We ran vdW-DF-cx on Cd3Cs2Te4 (space group #72) and found that its cell volume is 1343 Å³ and its number of atoms in the cell is 36.

We ran DFT (r2SCAN) on half-Heusler SnAuMg and found that its unit cell volume (12 atoms) is 266.6 Å³.

When Chevrel phase Mo6LuS8 is calculated with DFT (r2SCAN), the unit cell volume (hexagonal axes, Z = 3) is 809.1 Å³.

We ran DFT-PBEsol on NiCoB (space group #46) and found that its cell volume is 100.6 Å³ and its number of formula units Z is 4.

When lanthanum(III) selenide (space group #164) is calculated with DFT (r2SCAN), the volume of the conventional unit cell is 152.2 Å³ and the number of formula units Z is 1.

We ran DFT (r2SCAN) on SnNi2Tm (space group #194) and found that its unit-cell volume is 135.6 Å³, its number of formula units Z is 2 and its volume per atom is 16.95 Å³.

When AuI (space group Cmme) is calculated with optB86b-vdW, the volume of the conventional unit cell is 257.1 Å³ and the number of atoms in the cell is 8.

When Ni2FeGe (space group #225) is calculated with DFT (LDA), the unit cell volume (16 atoms) is 177.0 Å³ and the volume per atom is 11.06 Å³.

We ran r2SCAN+rVV10 on MgSnGeCl6 (space group P42nm) and found that its volume of the unit cell is 470.5 Å³ and its number of formula units Z is 2.

When Ni2TiSrSb2 (space group #160) is calculated with DFT-PBE, the cell volume V (hexagonal axes, 18 atoms) is 390.7 Å³ and the volume per atom is 21.70 Å³.

We ran r2SCAN+D4 on Ag2ThSr2S5 (space group #12) and found that its unit cell volume (Z = 2) is 480.7 Å³ and its volume per atom is 24.04 Å³.

When potassium ozonide (space group #140) is calculated with DFT (r2SCAN), the unit cell volume is 524.2 Å³, the number of formula units Z is 8 and the volume per atom is 16.38 Å³.

We ran DFT (LDA) on TaVN2 (space group P-6m2) and found that its cell volume V is 37.35 Å³ and its number of atoms in the cell is 4.

We ran DFT (r2SCAN) on CuNiFeGd (space group #160) and found that its unit cell volume (hexagonal axes, Z = 9) is 556.9 Å³ and its volume per atom is 15.47 Å³.

We ran DFT (r2SCAN) on copper gallium diselenide (space group #84) and found that its unit cell volume is 220.1 Å³ and its number of formula units Z is 2.

We ran DFT (r2SCAN) on GaMnLu (space group #38) and found that its unit-cell volume is 580.5 Å³, its number of formula units Z is 10 and its volume per atom is 19.35 Å³.

We ran DFT (r2SCAN) on PtCdBa (space group #129) and found that its volume of the unit cell is 164.2 Å³, its number of formula units Z is 2 and its volume per atom is 27.37 Å³.

When zircon scandium vanadate is calculated with PET-OMAD-S+D3(BJ) (machine-learned potential), the volume of the conventional unit cell is 274.2 Å³ and the number of formula units Z is 4.

When 2H-CuScO2 (space group #194) is calculated with r2SCAN+D3(BJ), the unit cell volume (Z = 2) is 100.6 Å³.

When B2 NiAl (space group Pm-3m) is calculated with DFT (r2SCAN), the conventional cell volume is 23.43 Å³ and the number of formula units Z is 1.

We ran DFT (r2SCAN) on Ga2Ni2YLa (space group #164) and found that its unit cell volume is 119.2 Å³ and its number of atoms in the cell is 6.

When Ag3PO4 (space group C2/c) is calculated with DFT (r2SCAN), the unit-cell volume is 442.9 Å³ and the number of atoms in the cell is 32.

We ran r2SCAN+SOC on Ga2AlCu2Sc (space group #66) and found that its cell volume is 367.9 Å³ and its number of formula units Z is 4.

When Sm5Sr16K3Sb2S22 (space group #8) is calculated with r2SCAN+rVV10, the unit cell volume is 2642 Å³ and the number of formula units Z is 2.